Computed values

According to HSE06+SOC, orthorhombic Ba2Si (Pnma) has a S_a (undoped, 300 K) of -349 μV/K, a S_a (undoped, 600 K) of -161 μV/K, a S_a (undoped, 900 K) of -112 μV/K, an undoped b-axis Seebeck coefficient at 300 K of 73 μV/K, an undoped b-axis Seebeck coefficient at 600 K of 51 μV/K and an undoped b-axis Seebeck coefficient at 900 K of 13 μV/K.

According to r2SCAN+SOC, Ba2TeSe5 (Cm) (remark: The undoped crystal's own electrons and holes change the coefficient by 10 μV/K or more up to 10¹⁸ per cm³ at 600 K and up to 10¹⁹ at 900 K, and the second set's often at heavier doping and lower temperature too. Those values, of which some even have their sign reversed, hang on the gap, and on giving electrons and holes the same relaxation time. r2SCAN usually makes a gap too narrow. HSE06 gives these bands a gap of 0.99 eV) has a Seebeck coefficient at zero doping and T = 600 K of -61 μV/K and a Seebeck coefficient at zero doping and T = 900 K of -114 μV/K.

According to r2SCAN+SOC, TlHgAsS3 (Cmce) has a Seebeck coefficient at zero doping and T = 900 K of -507 μV/K.

At the r2SCAN+SOC level, triclinic GaS2 (P-1) (remark: The undoped crystal's own electrons and holes change the coefficient by 10 μV/K or more up to 10¹⁸ per cm³ at 900 K, and the second set's often at heavier doping and lower temperature too. Those values hang on the gap, and on giving electrons and holes the same relaxation time. r2SCAN usually makes a gap too narrow. HSE06 gives these bands a gap of 2.16 eV) shows an undoped thermopower at 900 K with ∇T along the direction of best electrical conduction of -726 μV/K, a S (undoped, second-best conducting axis, 900 K) of -605 μV/K and an undoped Seebeck coefficient along the third-best conducting direction at 900 K of -319 μV/K.

At the HSE06+SOC level, monoclinic IrSbSe4 (C2/m) shows a Seebeck coefficient at zero doping and T = 600 K of 182 μV/K and a Seebeck coefficient at zero doping and T = 900 K of 119 μV/K.